First-principles data

Within HSE06, Na₃B₅O₈S (space group P2₁/c) is found to have a calculated smallest direct gap of 5.28 eV and a calculated band gap including spin-orbit coupling of 5.21 eV.